We ran DFT-r2SCAN on Tl3Ca2OsO6 [C2/m] and found that its hull distance is 68 meV per atom, its atomisation energy per atom is 4.63 eV atom⁻¹, its ρ is 8.68 g/cm³ and its formation energy per atom including spin-orbit coupling is -1.636 eV atom⁻¹.
We ran r2SCAN+rVV10 on Sr$_{3}$SbBr$_{3}$ [Pm$\bar{3}$m, cubic] and found that its hull distance is 17 meV per atom, its atomisation energy per atom is 3.89 eV atom⁻¹, its ρ is 3.98 g/cm³ and its formation energy per atom including spin-orbit coupling is -2.017 eV atom⁻¹.
We ran DFT-r2SCAN on NaBiP2S6 [P1] and found that its hull distance is 0.0 meV per atom, its atomisation energy per atom is 3.36 eV atom⁻¹, its ρ is 3.55 g/cm³ and its formation energy per atom including spin-orbit coupling is -0.544 eV atom⁻¹.
We ran DFT-r2SCAN on Sn$_{2}$OBrF [Cmme, orthorhombic] and found that its hull distance is 34 meV per atom, its atomisation energy per atom is 3.82 eV atom⁻¹, its ρ is 5.71 g/cm³ and its formation energy per atom including spin-orbit coupling is -1.495 eV atom⁻¹.
When Ba$_{2}$AuO$_{3}$ [Cmcm, orthorhombic] is calculated with DFT-r2SCAN, the hull distance is 0.0 meV per atom, the atomisation energy per atom is 4.77 eV atom⁻¹, the ρ is 7.77 g/cm³ and the formation energy per atom including spin-orbit coupling is -2.106 eV atom⁻¹.
When BaCaGa [C2/m, monoclinic] is calculated with DFT-r2SCAN, the hull distance is 43 meV per atom, the atomisation energy per atom is 2.65 eV atom⁻¹ and the ρ is 3.79 g/cm³.
When C2N3S3 [P21/c] is calculated with r2SCAN+rVV10, the hull distance is 438 meV per atom, the atomisation energy per atom is 4.46 eV atom⁻¹ and the ρ is 2.24 g/cm³.
When SmDyCF$_{2}$ [P3m1, trigonal] is calculated with DFT-r2SCAN (remark: 4f levels left out), the hull distance is 4 meV per atom and the ρ is 7.90 g/cm³.
We ran DFT-r2SCAN on Cu3TaSe3S [R3m] and found that its hull distance is 0.0 meV per atom, its atomisation energy per atom is 4.40 eV atom⁻¹, its ρ is 5.98 g/cm³ and its formation energy per atom including spin-orbit coupling is -0.631 eV atom⁻¹.
We ran r2SCAN+rVV10 on NaLiPaBr$_{6}$ [P$\bar{3}$1c, trigonal] and found that its hull distance is 3 meV per atom, its atomisation energy per atom is 3.79 eV atom⁻¹, its ρ is 4.50 g/cm³ and its formation energy per atom including spin-orbit coupling is -1.727 eV atom⁻¹.
We ran r2SCAN+U on FeZr$_{2}$F$_{11}$ [Ibam, orthorhombic] and found that its hull distance is 102 meV per atom and its ρ is 3.90 g/cm³.
When CaMnF$_{4}$ [C2/c, monoclinic] is calculated with r2SCAN+U, the hull distance is 12 meV per atom and the ρ is 3.62 g/cm³.
We ran r2SCAN+U on CsU(PO$_{4}$)$_{2}$ [C2/m, monoclinic] and found that its hull distance is 0.0 meV per atom and its ρ is 4.18 g/cm³.
We ran r2SCAN+rVV10 on Rb$_{2}$SmInI$_{6}$ [R3, rhombohedral] (remark: 4f levels left out) and found that its hull distance is 61 meV per atom and its ρ is 4.23 g/cm³.
When C$_{2}$H$_{9}$GeNO [Pnma, orthorhombic] is calculated with r2SCAN+rVV10, the hull distance is 333 meV per atom, the atomisation energy per atom is 3.55 eV atom⁻¹ and the ρ is 1.73 g/cm³.
We ran DFT-r2SCAN on CuNb(PO$_{4}$)$_{2}$ [P2$_{1}$/m, monoclinic] and found that its hull distance is 81 meV per atom, its atomisation energy per atom is 5.55 eV atom⁻¹ and its ρ is 3.84 g/cm³.
We ran r2SCAN+U on BiMnO3 [C2/c] and found that its hull distance is 23 meV per atom, its ρ is 8.30 g/cm³ and its formation energy per atom including spin-orbit coupling is -1.594 eV atom⁻¹. Experiment gives BiMnO3 (perovskite) a density of 8.43 g/cm³ (from unit-cell volume).
When CsGaH$_{3}$ [P$\bar{1}$, triclinic] is calculated with DFT-r2SCAN, the hull distance is 3 meV per atom, the atomisation energy per atom is 2.40 eV atom⁻¹ and the ρ is 3.44 g/cm³.
When MgGa$_{2}$Te$_{4}$ [P$\bar{4}$2m, tetragonal] is calculated with r2SCAN+rVV10, the hull distance is 20 meV per atom, the atomisation energy per atom is 3.11 eV atom⁻¹, the ρ is 5.03 g/cm³ and the formation energy per atom including spin-orbit coupling is -0.544 eV atom⁻¹.
When Cu$_{2}$ZrTe$_{2}$S [C2/m, monoclinic] is calculated with DFT-r2SCAN, the hull distance is 9 meV per atom, the atomisation energy per atom is 4.26 eV atom⁻¹, the ρ is 5.94 g/cm³ and the formation energy per atom including spin-orbit coupling is -0.758 eV atom⁻¹.
We ran r2SCAN+U on CsPu2O6 [P-1] and found that its hull distance is 63 meV per atom and its ρ is 6.81 g/cm³.
We ran r2SCAN+rVV10 on SrPb$_{2}$CdCl$_{8}$ [P2/m, monoclinic] and found that its hull distance is 71 meV per atom, its atomisation energy per atom is 3.42 eV atom⁻¹, its ρ is 4.19 g/cm³ and its formation energy per atom including spin-orbit coupling is -1.697 eV atom⁻¹.
We ran r2SCAN+rVV10 on HgAl$_{2}$Cl$_{8}$ [C2/c, monoclinic] and found that its hull distance is 31 meV per atom, its atomisation energy per atom is 3.25 eV atom⁻¹, its ρ is 3.09 g/cm³ and its formation energy per atom including spin-orbit coupling is -1.546 eV atom⁻¹.
We ran r2SCAN+rVV10 on CsTlGeOS$_{2}$ [C2/m, monoclinic] and found that its hull distance is 21 meV per atom, its atomisation energy per atom is 3.84 eV atom⁻¹, its ρ is 4.94 g/cm³ and its formation energy per atom including spin-orbit coupling is -1.118 eV atom⁻¹.
We ran r2SCAN+rVV10 on CsGeI3 [R3m] and found that its hull distance is 0.0 meV per atom, its atomisation energy per atom is 2.77 eV atom⁻¹, its ρ is 4.63 g/cm³ and its formation energy per atom including spin-orbit coupling is -0.920 eV atom⁻¹.
When LiSrBS$_{3}$ [Pnma, orthorhombic] is calculated with DFT-r2SCAN, the hull distance is 0.0 meV per atom, the atomisation energy per atom is 4.52 eV atom⁻¹ and the ρ is 2.75 g/cm³.
When BaMnGaF7 [C2/c] is calculated with r2SCAN+U, the hull distance is 0.0 meV per atom and the ρ is 4.92 g/cm³.
When Tl$_{4}$MgBr$_{6}$ [P4/mnc, tetragonal] is calculated with r2SCAN+rVV10, the hull distance is 5 meV per atom, the atomisation energy per atom is 2.99 eV atom⁻¹, the ρ is 6.48 g/cm³ and the formation energy per atom including spin-orbit coupling is -1.100 eV atom⁻¹.
When Mg$_{2}$TaN$_{3}$ [C2/m, monoclinic] is calculated with DFT-r2SCAN, the hull distance is 0.0 meV per atom, the atomisation energy per atom is 5.61 eV atom⁻¹, the ρ is 7.23 g/cm³ and the formation energy per atom including spin-orbit coupling is -1.321 eV atom⁻¹.
When C$_{10}$H$_{14}$Cl$_{2}$CoN$_{2}$O$_{2}$ [P$\bar{1}$, triclinic] is calculated with r2SCAN+rVV10, the hull distance is 167 meV per atom, the atomisation energy per atom is 4.61 eV atom⁻¹ and the ρ is 1.81 g/cm³.
We ran DFT-r2SCAN on Sr$_{3}$La$_{4}$O$_{9}$ [R3, rhombohedral] and found that its hull distance is 113 meV per atom, its atomisation energy per atom is 6.22 eV atom⁻¹ and its ρ is 5.37 g/cm³.
We ran r2SCAN+rVV10 on ZrSiTe$_{4}$ [Cmc2$_{1}$, orthorhombic] and found that its hull distance is 14 meV per atom, its atomisation energy per atom is 4.04 eV atom⁻¹, its ρ is 5.95 g/cm³ and its formation energy per atom including spin-orbit coupling is -0.560 eV atom⁻¹.